{"formula": "P-3m1 Ac2O3(0001) on P-31m InSiTe3(0001)", "xc": "r²SCAN+rVV10 with HSE06 band edges", "valence band offset of Ac2O3 with respect to InSiTe3 [eV]": -0.36, "conduction band offset of Ac2O3 with respect to InSiTe3 [eV]": 3.65}